First-principles data

hcp Zn (P63/mmc)
functional: r²SCAN
daylight through a 10 nm film: 6 %
width of hyperbolic range: 0.24 eV
mean interband ε2 from 800 to 2500 nm: 12

CaYS₂ (P4/mmm)
functional: r²SCAN
daylight through a 10 nm film: 90 %
width of hyperbolic range: 0.00 eV
mean interband ε2 from 800 to 2500 nm: 0.24